Simulation summary

crystal & space group & functional & remark & result \\
\hline
NiAs-type PtSn & - & r2SCAN meta-GGA & - & volume of the unit cell 81.16 Å³; number of atoms in the cell 4 \\
AlCrH6 & R-3 & DFT (PBEsol) & - & volume of the unit cell (hexagonal axes, Z = 3) 185.2 Å³ \\
HfPb intermetallic & Cmcm, #63 & DFT-LDA & - & volume of the unit cell (Z = 4) 186.4 Å³ \\
ordered In$_{0.5}$GaAl$_{0.5}$O$_3$ & R3, #146 & r2SCAN meta-GGA & - & volume of the unit cell (hexagonal axes, 30 atoms) 300.3 Å³ \\
calcium palladium aluminum germanide (CaPdAl$_2$Ge) & I4mm, #107 & HISS & - & volume of the unit cell (10 atoms) 188.9 Å³; volume per atom 18.89 Å³ \\
Ti$_2$AgAl$_5$ intermetallic & P2, #3 & PET-OMAD-S (machine-learned potential) & - & volume of the unit cell (Z = 1) 128.6 Å³; volume per atom 16.07 Å³ \\
potassium barium antimonide (KBaSb) & F-43m, #216 & r2SCAN meta-GGA & - & volume of the unit cell 560.9 Å³; number of atoms in the cell 12 \\
manganese nickel germanide (Mn$_3$Ni$_3$Ge$_2$) & R-3m, #166 & DFT (PBEsol) & - & volume of the unit cell (hexagonal axes) 271.5 Å³; number of formula units Z 3 \\
Ba3Cu6SiGe2 & C2/m & r2SCAN meta-GGA & - & volume of the unit cell 522.2 Å³; number of atoms in the cell 24 \\
BaY3Al8 & P3m1 & r2SCAN meta-GGA & - & volume of the unit cell (Z = 1) 257.0 Å³; volume per atom 21.42 Å³ \\
lithium gold oxide (Li$_5$AuO$_4$) & I-4, #82 & r2SCANh & - & volume of the unit cell (20 atoms) 191.0 Å³; volume per atom 9.550 Å³ \\
L12 VCo$_3$ & - & r2SCAN meta-GGA & - & volume of the unit cell 42.04 Å³; number of formula units Z 1 \\
Hg & Immm & r2SCAN meta-GGA & - & volume of the unit cell (6 atoms) 157.6 Å³ \\
zirconium tungsten oxide (ZrWO$_5$) & I4mm, #107 & DFT (PBE) & - & volume of the unit cell 279.0 Å³; number of formula units Z 2 \\
indium gallium yttrium telluride (In$_2$GaYTe$_6$) & P-6m2, #187 & DFT (PBEsol) & - & volume of the unit cell (Z = 1) 341.4 Å³ \\
Ru$_5$Pt intermetallic & P-6m2, #187 & DFT (PBEsol) & - & volume of the unit cell (Z = 1) 81.74 Å³ \\
cadmium metastannate & P2$_1$/m, #11 & r2SCAN+D3(BJ) & - & volume of the unit cell 148.5 Å³; number of formula units Z 2 \\
W$_3$Hg intermetallic & Pm-3n, #223 & HISS & - & volume of the unit cell (8 atoms) 130.2 Å³ \\
galenobismutite (PbBi$_2$S$_4$) & - & vdW-DF2 & it relaxed far from the starting structure & volume of the unit cell 812.3 Å³; number of formula units Z 4 \\
BaCu$_2$GeSe$_4$ & I222, #23 & DFT (PBEsol) & - & volume of the unit cell (Z = 2) 396.5 Å³ \\
BaMg intermetallic & Pm-3m, #221 & PET-OMAD-S (machine-learned potential) & - & volume of the unit cell 78.44 Å³; number of atoms in the cell 2 \\
WSeO$_6$ & P4mm, #99 & PET-OMAD-S (machine-learned potential) & - & volume of the unit cell (8 atoms) 104.1 Å³ \\
gallium monoselenide & C2/m, #12 & rev-vdW-DF2 & - & volume of the unit cell 199.2 Å³; number of atoms in the cell 8 \\
ordered Zn$_{0.5}$Cd$_{0.5}$AlAsO & P2$_1$, #4 & DFT (PBEsol) & - & volume of the unit cell (16 atoms) 278.2 Å³ \\